Calculated properties

r2SCAN+U shifted to the HSE06 gap run on monoclinic magnesium iron oxide (Mg3FeO4) in No. 11 finished: static refractive index n(0) = 1.82, ε∞ = 3.31, refractive index at a wavelength of 589 nm = 1.85, optical birefringence (λ → ∞) = 0.015, birefringence at a wavelength of 589 nm = 0.017, Abbe number (νd) = 38
r2SCAN+rVV10 shifted to the HSE06 gap run on tetragonal Cs2HfBrCl5 in No. 107 finished: static refractive index n(0) = 1.78, ε∞ = 3.18, refractive index at a wavelength of 589 nm = 1.82, optical birefringence (λ → ∞) = 0.017, birefringence at a wavelength of 589 nm = 0.020, Abbe number (νd) = 33
r2SCAN+U shifted to the HSE06 gap run on triclinic CeB2O4Cl in No. 2 finished: static refractive index n(0) = 1.72, ε∞ = 2.95, refractive index at a wavelength of 589 nm = 1.73, optical birefringence (λ → ∞) = 0.039, birefringence at a wavelength of 589 nm = 0.039, Abbe number (νd) = 68
r2SCAN+rVV10 shifted to the HSE06 gap run on rhombohedral sodium thallium iodide (NaTlI2) in No. 166 finished: static refractive index n(0) = 2.13, ε∞ = 4.54, refractive index at a wavelength of 589 nm = 2.24, optical birefringence (λ → ∞) = 0.072, birefringence at a wavelength of 589 nm = 0.091, Abbe number (νd) = 14
r2SCAN+rVV10 shifted to the HSE06 gap run on triclinic C10H10BrO5P in No. 2 finished: static refractive index n(0) = 1.85, ε∞ = 3.42, refractive index at a wavelength of 589 nm = 1.94, optical birefringence (λ → ∞) = 0.612, birefringence at a wavelength of 589 nm = 0.790, direct optical absorption onset E_onset at 1 μm⁻¹ = 3.38 eV
r2SCAN+rVV10 shifted to the HSE06 gap run on monoclinic rubidium potassium thallium chloride (RbKTlCl3) in No. 11 finished: static refractive index n(0) = 1.74, ε∞ = 3.03, refractive index at a wavelength of 589 nm = 1.78, optical birefringence (λ → ∞) = 0.034, birefringence at a wavelength of 589 nm = 0.033, Abbe number (νd) = 25
r2SCAN+rVV10 shifted to the HSE06 gap run on triclinic C14H14IN3O3S in No. 2 finished: static refractive index n(0) = 1.83, ε∞ = 3.35, refractive index at a wavelength of 589 nm = 1.89, optical birefringence (λ → ∞) = 0.388, birefringence at a wavelength of 589 nm = 0.451, Abbe number (νd) = 20
r2SCAN shifted to the HSE06 gap run on hexagonal BaAs2O6 in No. 193 finished: static refractive index n(0) = 1.80, ε∞ = 3.26, refractive index at a wavelength of 589 nm = 1.83, optical birefringence (λ → ∞) = 0.015, birefringence at a wavelength of 589 nm = 0.016, Abbe number (νd) = 54
r2SCAN shifted to the HSE06 gap with spin–orbit coupling run on trigonal ordered RbSnSb0.5P0.5 in No. 156 finished: static refractive index n(0) = 3.15, ε∞ = 9.92, refractive index at a wavelength of 589 nm = 3.80, optical birefringence (λ → ∞) = 0.371, birefringence at a wavelength of 589 nm = 1.221, direct optical absorption onset E_onset at 1 μm⁻¹ = 0.66 eV
r2SCAN shifted to the HSE06 gap run on monoclinic strontium copper iridium oxide (Sr3CuIrO6) in No. 15 finished: static refractive index n(0) = 2.23, ε∞ = 4.95, refractive index at a wavelength of 589 nm = 2.59, optical birefringence (λ → ∞) = 0.303, birefringence at a wavelength of 589 nm = 1.086, direct optical absorption onset E_onset at 1 μm⁻¹ = 1.66 eV
r2SCAN+rVV10 shifted to the HSE06 gap run on C18H15Cl3N2Zn in P-1 finished: static refractive index n(0) = 1.87, ε∞ = 3.51, refractive index at a wavelength of 589 nm = 1.95, optical birefringence (λ → ∞) = 0.489, birefringence at a wavelength of 589 nm = 0.577, Abbe number (νd) = 15
r2SCAN shifted to the HSE06 gap with spin–orbit coupling run on cubic francium potassium yttrium fluoride (Fr2KYF6) in No. 225 finished: static refractive index n(0) = 1.51, ε∞ = 2.29, refractive index at a wavelength of 589 nm = 1.52, Abbe number (νd) = 82, direct optical absorption onset E_onset at 1 μm⁻¹ = 8.27 eV, calculated excess of the optical onset over the energy gap = 0.04 eV
r2SCAN shifted to the HSE06 gap run on zinc-blende MnSe finished: static refractive index n(0) = 2.35, ε∞ = 5.52, refractive index at a wavelength of 589 nm = 2.49, Abbe number (νd) = 12, direct optical absorption onset E_onset at 1 μm⁻¹ = 3.58 eV, calculated excess of the optical onset over the energy gap = 0.32 eV; vs measured: MnSe (Fm-3m): refractive index = 2.83 (extrapolated to infinite wavelength); MnSe (α, Fm-3m): electronic permittivity = 8 (between 0.1 and 1.0 eV, infrared reflectivity dispersion analysis)
r2SCAN+rVV10 shifted to the HSE06 gap run on BaAs2Te4 in Fdd2 finished: static refractive index n(0) = 3.58, ε∞ = 12.8, refractive index at a wavelength of 589 nm = 4.27, optical birefringence (λ → ∞) = 0.371, birefringence at a wavelength of 589 nm = 1.472, direct optical absorption onset E_onset at 1 μm⁻¹ = 1.15 eV
r2SCAN+U+rVV10 shifted to the HSE06 gap run on trigonal thallium bismuth vanadium chloride (TlBiVCl6) in No. 163 finished: static refractive index n(0) = 1.95, ε∞ = 3.80, refractive index at a wavelength of 589 nm = 2.01, optical birefringence (λ → ∞) = 0.035, birefringence at a wavelength of 589 nm = 0.040, Abbe number (νd) = 19
r2SCAN shifted to the HSE06 gap run on orthorhombic SrLaO2Br in No. 63 finished: static refractive index n(0) = 1.89, ε∞ = 3.56, refractive index at a wavelength of 589 nm = 1.93, optical birefringence (λ → ∞) = 0.079, birefringence at a wavelength of 589 nm = 0.087, Abbe number (νd) = 33
r2SCAN+U shifted to the HSE06 gap run on rhombohedral uranium plutonium chloride (UPuCl6) in No. 148 finished: static refractive index n(0) = 1.89, ε∞ = 3.58, refractive index at a wavelength of 589 nm = 1.53, optical birefringence (λ → ∞) = 0.078, birefringence at a wavelength of 589 nm = 0.229, direct optical absorption onset E_onset at 1 μm⁻¹ = 1.70 eV
r2SCAN shifted to the HSE06 gap run on trigonal barium chromium tantalum sulfide (Ba4Cr2TaS9) in No. 150 finished: static refractive index n(0) = 2.58, ε∞ = 6.68, refractive index at a wavelength of 589 nm = 2.61, optical birefringence (λ → ∞) = 0.400, birefringence at a wavelength of 589 nm = 0.069, direct optical absorption onset E_onset at 1 μm⁻¹ = 1.70 eV
r2SCAN+U shifted to the HSE06 gap run on rhombohedral zinc nickel iron oxide (ZnNiFe4O8) in No. 160 finished: static refractive index n(0) = 2.18, ε∞ = 4.77, refractive index at a wavelength of 589 nm = 2.29, optical birefringence (λ → ∞) = 0.050, birefringence at a wavelength of 589 nm = 0.065, Abbe number (νd) = 14
r2SCAN shifted to the HSE06 gap run on LiAg2PS4 in I-4 finished: static refractive index n(0) = 2.34, ε∞ = 5.46, refractive index at a wavelength of 589 nm = 2.46, optical birefringence (λ → ∞) = 0.059, birefringence at a wavelength of 589 nm = 0.073, Abbe number (νd) = 14
r2SCAN shifted to the HSE06 gap run on tetragonal lithium neptunium plutonium nitride (Li2NpPuN4) in No. 119 finished: static refractive index n(0) = 3.22, ε∞ = 10.4, refractive index at a wavelength of 589 nm = 3.65, optical birefringence (λ → ∞) = 0.042, birefringence at a wavelength of 589 nm = 0.752, direct optical absorption onset E_onset at 1 μm⁻¹ = 1.34 eV
r2SCAN+rVV10 shifted to the HSE06 gap run on Cs4NdAc3S8 in R-3m finished: static refractive index n(0) = 2.10, ε∞ = 4.40, refractive index at a wavelength of 589 nm = 2.19, optical birefringence (λ → ∞) = 0.068, birefringence at a wavelength of 589 nm = 0.085, Abbe number (νd) = 16
r2SCAN+U shifted to the HSE06 gap run on Ba3Mo2O8 in C2 finished: static refractive index n(0) = 2.03, ε∞ = 4.13, refractive index at a wavelength of 589 nm = 2.14, optical birefringence (λ → ∞) = 0.020, birefringence at a wavelength of 589 nm = 0.053, direct optical absorption onset E_onset at 1 μm⁻¹ = 2.18 eV
r2SCAN+rVV10 shifted to the HSE06 gap run on monoclinic thallium neptunium bromide (TlNpBr4) in No. 15 finished: static refractive index n(0) = 1.96, ε∞ = 3.84, refractive index at a wavelength of 589 nm = 2.03, optical birefringence (λ → ∞) = 0.095, birefringence at a wavelength of 589 nm = 0.129, Abbe number (νd) = 16